According to r²SCAN+rVV10, bcc Cs(110) covered by orthorhombic MoP2(010) has a separation work of 1.08 J m⁻², a shortest film–substrate distance of 3.37 Å and a work function of MoP2 minus that of Cs of 2.81 eV. According to r²SCAN+rVV10, hexagonal MnTe(0001) covered by InSe(0001) [P-6m2] has a separation work of 0.182 J m⁻², a shortest film–substrate distance of 3.99 Å and an interfacial dipole of 0.115 eV. At the r²SCAN+rVV10 level, tetragonal CuInSe2(110) covered by 2H-AgAlO2(10-10) shows a separation work of 0.671 J m⁻², a shortest film–substrate distance of 2.01 Å and an interfacial dipole of -0.286 eV. According to r²SCAN+rVV10, bcc V(100) covered by rock-salt TbAs(100) has a separation work of 2.65 J m⁻², a shortest film–substrate distance of 2.71 Å and a work function of TbAs minus that of V of 0.19 eV. According to r²SCAN+rVV10, orthorhombic MgB4(100) covered by tetragonal FeGa3(111) has a separation work of 1.81 J m⁻² and a shortest film–substrate distance of 2.05 Å. At the r²SCAN+rVV10 level, hexagonal MoSe2(0001) covered by fcc Pd(111) (remark: this method failed a lab check: work of separation) shows a separation work of 1.41 J m⁻². At the r²SCAN+rVV10 level, β-YSF(0001) covered by orthorhombic Mo2C(101) (remark: this method failed a lab check: work of separation) shows a separation work of 1.19 J m⁻². At the r²SCAN+rVV10 level, cubic BaSnO3(110) covered by rhombohedral Ca2PI(10-14) shows a separation work of 1.04 J m⁻², a shortest film–substrate distance of 1.73 Å and an interfacial dipole of -0.669 eV.